We ran HSE12s+SOC on AgCu3Al4 [Cmmm] and found that its volume of the conventional unit cell is 231.3 Å³, its number of formula units Z is 2 and its volume per atom is 14.46 Å³.
We ran MACE-MPA-0+D3(BJ) (machine-learned potential) on monoclinic NiP2 [C2/c] and found that its volume of the conventional unit cell is 169.8 Å³ and its number of atoms in the cell is 12.
We ran r2SCAN on Ti2AuGa3 [Imm2] and found that its volume of the conventional unit cell is 190.4 Å³ and its number of atoms in the cell is 12.
When Sc4PAsBi2 [P2/m] is calculated with PBEsol, the volume of the conventional unit cell is 178.1 Å³ and the number of atoms in the cell is 8.
When GaAl5N5As [R3] is calculated with PBEsol, the volume of the conventional unit cell (hexagonal axes) is 439.0 Å³ and the number of formula units Z is 3.
We ran r2SCAN on hexagonal Ce2O3 and found that its volume of the conventional unit cell (5 atoms) is 78.75 Å³ and its volume per atom is 15.75 Å³.
We ran HSE06 on rock salt CaO [Fm-3m] and found that its volume of the conventional unit cell (8 atoms) is 110.5 Å³.
We ran PBE on TlPbI3 [Cmcm] and found that its volume of the conventional unit cell is 872.0 Å³ and its number of formula units Z is 4.
When CuAgSb2N4 [I-4] is calculated with SOGGA, the volume of the conventional unit cell (Z = 2) is 224.0 Å³.
We ran PBEsol on Be2Si [Fm-3m] and found that its volume of the conventional unit cell (12 atoms) is 145.6 Å³.
We ran PBEsol on W2TiRuO8 [Cm] and found that its volume of the conventional unit cell is 269.7 Å³, its number of atoms in the cell is 24 and its volume per atom is 11.24 Å³.
When Fe7PtN2 [Fm-3m] is calculated with r2SCAN, the volume of the conventional unit cell is 446.4 Å³ and the number of formula units Z is 4.
We ran PBEsol on Fe2Pt3Co7 [C2/m] and found that its volume of the conventional unit cell is 285.0 Å³ and its number of formula units Z is 2.
When Eu3Rh [Pnma] is calculated with r2SCAN, the volume of the conventional unit cell is 493.4 Å³, the number of formula units Z is 4 and the volume per atom is 30.84 Å³.
When Cu2MgHfSe4 [P-3m1] is calculated with MACE-MPA-0 (machine-learned potential), the volume of the conventional unit cell (Z = 1) is 196.8 Å³.
When hexagonal Ta5Si3 is calculated with PET-OMat-S (machine-learned potential), the volume of the conventional unit cell (Z = 2) is 258.1 Å³.
We ran PET-OMat-S (machine-learned potential) on Rb2NaFeBr6 [Fm-3m] (remark: not the ground state) and found that its volume of the conventional unit cell (Z = 4) is 1325 Å³.
We ran SCAN+rVV10 on Pt2Ag [I4/mmm] and found that its volume of the conventional unit cell is 92.12 Å³ and its number of atoms in the cell is 6.
When Li2Mg2Si4O11 [P-1] is calculated with r2SCAN, the volume of the conventional unit cell (38 atoms) is 407.4 Å³.
We ran rSCAN on TaP [I4_1md] and found that its volume of the conventional unit cell is 125.7 Å³ and its number of atoms in the cell is 8.
When B2 NbRu is calculated with PBE, the volume of the conventional unit cell (Z = 1) is 31.87 Å³ and the volume per atom is 15.94 Å³.
We ran r²SCAN+U on NaLiPu2Br8 [P2/m] and found that its volume of the conventional unit cell (12 atoms) is 396.2 Å³.
We ran HSE06 on Ta2GaC [R-3m] and found that its volume of the conventional unit cell (hexagonal axes, Z = 3) is 172.4 Å³ and its volume per atom is 14.37 Å³.
When Ag2GaBO4 [I-4] is calculated with r²SCAN+rVV10, the volume of the conventional unit cell is 177.8 Å³, the number of formula units Z is 2 and the volume per atom is 11.11 Å³.
We ran r2SCAN on MoVC2 [R-3m] and found that its volume of the conventional unit cell (hexagonal axes) is 116.1 Å³ and its number of formula units Z is 3.
We ran r2SCAN on NaCuCo2O4 [P6_3/mmc] and found that its volume of the conventional unit cell is 152.6 Å³ and its number of formula units Z is 2.
We ran PBE on Zr2Ag [I4/mmm] and found that its volume of the conventional unit cell is 128.9 Å³ and its number of atoms in the cell is 6.
When CsKTe [P4/nmm] is calculated with HSE06, the volume of the conventional unit cell (Z = 2) is 288.5 Å³.
When MnCo3 [P-6m2] is calculated with PET-OMat-S (machine-learned potential), the volume of the conventional unit cell (Z = 1) is 42.56 Å³.
When HfZrO4 [I4_1md] is calculated with PBEsol, the volume of the conventional unit cell is 300.8 Å³ and the number of atoms in the cell is 24.
We ran MACE-MPA-0 (machine-learned potential) on KGaGeS4 [I-4] and found that its volume of the conventional unit cell is 374.8 Å³, its number of atoms in the cell is 14 and its volume per atom is 26.77 Å³.
We ran r2SCAN on Ag2CdGeO4 [P4/nbm] and found that its volume of the conventional unit cell is 220.3 Å³, its number of atoms in the cell is 16 and its volume per atom is 13.77 Å³.